DFT results

* intermetallic Sc3GaAl in Cmcm: DFT-r2SCAN ρλ along the worst axis 29.0 ×10⁻¹⁶ Ω m², spin polarization P of the electric current 27 %
* Ni15Al4Ge in P4/mmm: DFT-r2SCAN ρλ along the worst axis 21.6 ×10⁻¹⁶ Ω m², spin polarization P of the electric current 12 %
* intermetallic Y2Ir4ZnSn3 in P-4m2: DFT-r2SCAN ρλ along the worst axis 25.7 ×10⁻¹⁶ Ω m²
* intermetallic Y2Pt9Zn in P4/mmm: DFT-r2SCAN ρλ along the worst axis 21.4 ×10⁻¹⁶ Ω m²
* intermetallic PtCu5 in Cm: DFT-r2SCAN ρλ along the worst axis 9.54 ×10⁻¹⁶ Ω m²
* IrB (iridium boride) in P4/nmm: DFT-r2SCAN ρλ along the worst axis 25.3 ×10⁻¹⁶ Ω m²
* Ba3Pd4Ge2 (barium palladium germanide) in C2/m: DFT-r2SCAN ρλ along the worst axis 95.8 ×10⁻¹⁶ Ω m²
* Th2Ge in I4/mcm: DFT-r2SCAN ρλ along the worst axis 21.2 ×10⁻¹⁶ Ω m²